{"formula": "Fe2Cr2O9", "sg": "C2/m", "xc": "r2SCAN+U+rVV10", "modulus of rigidity (G) [GPa]": 13, "modulus of elasticity [GPa]": 35}
{"formula": "Mg₂TiZn₆", "sg": "P6/mmm, #191", "xc": "DFT (LDA)", "calculated energy gap [eV]": 0.0}
{"formula": "Sb₂CrO₂S₃", "sg": "I4/mmm, #139", "case": "(001)-layered antiferromagnetic order", "xc": "DFT (r2SCAN)", "remark": "doubtful: it includes the strain energy of another functional's geometry", "ΔE vs. ferromagnetic start [meV per Cr atom]": 8.16}
{"formula": "MgAl₂Se₂S₂", "sg": "R3̄m, #166", "xc": "DFT (r2SCAN)", "bulk modulus B [GPa]": 27}